Simulation summary

compound & space group & functional & result & experiment \\
\hline
Sc$_2$PtAl$_8$ & P4/mmm, tetragonal & r2SCAN meta-GGA & atomic volume 17 Å³ per atom & - \\
CuInSe2 & P2/m & r²SCAN+rVV10 & bulk modulus B 37 GPa & CuInSe2 (chalcopyrite, I-42d): bulk modulus = 53.6 GPa \\